At the rSCAN level, BaSe2S (P-421m) shows a cell volume V of 224.5 Å³ and a number of atoms in the cell of 8. According to Buckingham (force field), rutile TiO<sub>2</sub> (P4<sub>2</sub>/mnm, #136) has a cell volume V (Z = 2) of 60.73 Å³. According to DFT (r2SCAN), GdFe<sub>4</sub>Al<sub>8</sub> (I4/mmm, #139) has a cell volume V (Z = 2) of 381.9 Å³. At the DFT (PBEsol) level, Y<sub>2</sub>ScInO<sub>6</sub> (R-3, #148) shows a cell volume V (hexagonal axes, Z = 3) of 401.8 Å³ and a volume per atom of 13.39 Å³.